Calculated properties

At the HSE06, intrinsic part, bands filled at 300 K level, HgSbTl in P63/mmc, no. 194 shows a HSE06 SHC of 268 ħ/e S/cm and a HSE06 spin Hall conductivity with spin polarization parallel to the spin current of 130 ħ/e S/cm.